Simulation summary

Task: estimate the Boltzmann equation in r²SCAN+U result for CuMg2V2O8 (space group P21/c) (remark: without scattering by spins).
Answer: κ_lat anisotropy (most conductive over least conductive direction) at T = 300 K calculated with r2SCAN+U 1.32, lattice thermal conductivity along the least conductive direction at 300 K (r2SCAN+U) 5.45 W/m-K and directionally averaged κ_L at 300 K (BTE, r2SCAN+U) 6.58 W/m-K